compound, symmetry, functional, result
CuLa6Se5, C2/m, r2SCAN+rVV10, "electrons per atom (filled shells, Se 4p) 4.4; band centre from the Fermi level (filled shells, Se 4p) -4.27 eV"
Al2SbAs, I-42d, r2SCAN meta-GGA, refractive indices for light polarised (across c) 3.060; refractive indices for light polarised (along c) 3.060
GaTaV2, P4/mmm, DFT (PBEsol), lowest optical phonon at the zone centre (negative if imaginary) 157.5 cm⁻¹; resistivity from phonons at 300 K (in the basal plane) 28.70 μΩ cm; resistivity from phonons at 300 K (along c) 24.59 μΩ cm; electron-phonon coupling constant λ 0.290; electrons' mean free path at 300 K 5.816 nm
Fe3Ru3V2, R3m, r2SCAN meta-GGA, volume 12.9 Å³ per atom